PBEsol gives Mg2Pb5Se2Te5 (R3m, No. 160) (biaxial ε_∥ = +1.5%, (0001) plane) an average volume per atom of 30.1 A^3/atom.